First-principles data

Calculations on BaAu6Ge3 [R3] with r²SCAN yield a CIE L* of 81, a CIELAB red-green coordinate a* of 1, a CIELAB b* (+ yellow, − blue) of 2 and a CIELAB chroma C* of 3.

With r²SCAN, we obtain for Y2Ag2Se3S [Cm] a refractive index with the optical electric field at polar angle 1° from the z-axis and azimuthal angle 0° from the x-axis of 2.683, a refractive index with the optical electric field at polar angle 89° from the z-axis and azimuthal angle 180° from the x-axis of 2.791 and a refractive index for polarisation parallel to the b-axis of 2.818.

Calculations on BaSc8SnSb2Te7 [P2/m] with r²SCAN yield a theoretical density of 5.23 g/cm³, an E_coh of 4.42 eV atom⁻¹ and a DOS(E_F) of 0.314 per eV per atom.

With r2SCAN+U, we obtain for Mn2Nb3VO12 [Pc] a mean atomic volume of 11.4 A^3/atom.

With SevenNet-0 (machine-learned potential), we obtain for ordered Mg0.2Cd0.8O [I4/m] (biaxial ε_∥ = +2%, (100) plane) a mean atomic volume of 13.2 A^3/atom.

With r²SCAN, we obtain for Cs2Ga2O(BO3)2 [P21/c] a single-crystal elastic constant C11 of 51.1 GPa, a single-crystal elastic constant C12 of 28.4 GPa, a single-crystal elastic constant C13 of 15.8 GPa, a single-crystal elastic constant C22 of 58.3 GPa, a single-crystal elastic constant C23 of 32.3 GPa and a single-crystal elastic constant C33 of 63.3 GPa.

With r²SCAN, we obtain for Y2MnIr3 [R-3m] a real part ε_1 of the complex permittivity for 633 nm light of -1.4 and a dielectric loss factor ε″ at 633 nm wavelength of 21.

With r²SCAN, we obtain for Y3GeSe2 [P-3m1] a maximum ρλ over the transport axes of 26.6 ×10⁻¹⁶ Ω m².

With HSE06, we obtain for the Fe_Cu defect in KBi2CuS4 [Cmc21] (remark: further charges may be stable) a trap level E_t − E_v (2+/+) of 0.36 eV and a trap depth E_c − E_t (2+/+) of 1.14 eV.

Calculations on the Na_i defect in Na14Cd2O9 [P-3] (in the growth regime where the defect forms most readily) with r2SCAN with HSE06 band edges yield a ΔE_f(q = +1) with the Fermi energy at the VBM of -1.95 eV and a ΔE_f(q = 0) with the Fermi energy at the VBM of 0.85 eV.

Calculations on CB electrons in LaPdSbO6 [P-31c] with HSE06+SOC yield a max. power factor/τ (T = 600 K) of 28 ×10¹⁰ W/(m K² s) and a max. power factor/τ (T = 900 K) of 29 ×10¹⁰ W/(m K² s).

With r²SCAN, we obtain for the 121Sb nuclear gamma resonance (NGR) spectrum of CrIrSbO6 [P42nm] a Sb Mössbauer isomer shift with respect to InSb of 6.87 mm/s, a signed quadrupole coupling constant (QCC) of Sb of -2.94 mm/s, a V_zz at the Sb nucleus of 6.72 ×10²¹ V/m² and an EFG asymmetry (Sb) of 0.20.

With r2SCAN+SOC, we obtain for β-strontium disilicide (remark: The undoped crystal's own electrons and holes change the coefficient by 10 μV/K or more up to 10²¹ per cm³ at 300 K, up to 10²¹ at 600 K and up to 10²¹ at 900 K, and the second set's often at heavier doping and lower temperature too. Those values, of which some even have their sign reversed, hang on the overlap, and on giving electrons and holes the same relaxation time. r2SCAN can close a real gap. HSE06 gives these bands no gap) a Seebeck coefficient α at 300 K without doping of -1 μV/K, a Seebeck coefficient α at 600 K without doping of -2 μV/K and a Seebeck coefficient α at 900 K without doping of -3 μV/K.

Calculations on ErZnGa [P63mc] with r²SCAN yield a R(450 nm) of 47 %, a R(550 nm) of 55 %, a R(633 nm) of 63 % and a R(650 nm) of 63 %.

With r2SCAN shifted to the HSE06 gap, we obtain for EuGeRuO6 [P312] a calculated blueshift of the absorption onset from the bandgap of 0.00 eV, a photon energy hν at the 10 per micron onset of direct absorption of 2.55 eV, an optical absorption coefficient for vertical transitions at a wavelength of 589 nm of 0.00 per μm and a limiting efficiency of a 0.5-micrometre-thick solar cell based on the direct absorption spectrum of 11.7 %.

Calculations on Co2FeSnO6 [R3] with r2SCAN+U yield a V_zz at the Fe nucleus of 2.63 ×10²¹ V/m², an EFG asymmetry (Fe) of 0.00, a V_zz at the Sn nucleus of 4.23 ×10²¹ V/m² and an EFG asymmetry (Sn) of 0.00.

Calculations on Na3PaO4 [Fmmm] with r²SCAN yield an E_form of -2.73 eV atom⁻¹.

With LDA (VWN), we obtain for infinite-layer NdNiO2 a DOS near E_F (about ±0.2 eV) of 2.619 states/eV per atom, a mean magnitude of the group velocity on the Fermi surface of 0.669 10⁵ m/s, a spin polarisation near the Fermi level of 90.74 % and a largest local magnetic moment (spin contribution) of 3.076 μ_B.

With r2SCAN+U, we obtain for Ti17O24N6 [C2] an E_hull of 29 meV atom⁻¹ and a theoretical density of 3.89 g/cm³.

Calculations on the Ga0.5625In0.4375As/CdS heterojunction on InP(110) with HSE06+SOC (remark: this method failed a lab check: barrier for electrons) yield a CBO (CdS − Ga0.5625In0.4375As) of 0.072 eV.

With SOGGA11, we obtain for Sr2CdBi2 [Cmc21] an E_form of -0.83 eV atom⁻¹.

With PET-OMat-S (machine-learned potential), we obtain for BaZrS3 [Cmmm] a lowest zone-center optical phonon frequency (negative if imaginary) of 37.90 cm⁻¹.

With HSE06, we obtain for BaBe2ZnB2O6F2 [P-3] a calculated minimum direct energy gap of 7.418 eV.

With r2SCAN+rVV10 with HSE06 band edges, we obtain for LaOCl(001) (P4/nmm) deposited on InP(100) (F-43m) a VBO (LaOCl − InP) of -2.76 eV and a CBO (LaOCl − InP) of 1.46 eV.

Calculations on TlCaPO4 [P21/m] with r2SCAN+rVV10 yield a valence-band separation E_v1 − E_v2 of 0.00 eV.

Calculations on Co13Pt3 [P-6m2] with r2SCAN+rVV10, with independent particles yield an imaginary refractive index k of the film at 365 nm of 3.31 and a n_film(365 nm) of 1.75.

With r2SCAN+rVV10 with HSE06 band edges, we obtain for rhombohedral trifluoride-structured AlF3(10−10) with a Cu(111) overlayer an n-type barrier height of 2.82 eV.

Calculations on NaTiVCl6 [C2/c] with r2SCAN+U yield a net magnetic moment μ of 0.44 μ_B/atom.

Calculations on CuInSe2 (copper indium diselenide) [C2/m] (P2/m site ordering, fraction of unlike pairs = 50%) with GAM yield a calculated VBM–CBM gap of 0.00 eV. When CuInSe2 (chalcopyrite, I-42d) is measured, the band gap is 0.99 eV.

Calculations on holes in orthorhombic dicalcium silicide with HSE06+SOC yield a Seebeck coefficient (1e+18 cm⁻³ doping, 300 K) of 446 μV/K, a Seebeck coefficient (1e+19 cm⁻³ doping, 300 K) of 253 μV/K and a Seebeck coefficient (1e+20 cm⁻³ doping, 300 K) of 92 μV/K.

With r²SCAN, we obtain for the (100) surface of TiGe [Pnma] (ending in Ti over Ge) a surface formation energy of 2.00 J/m².

Calculations on SrCoIn4 [Pmma] with r²SCAN yield a mean atomic volume of 23.5 A^3/atom.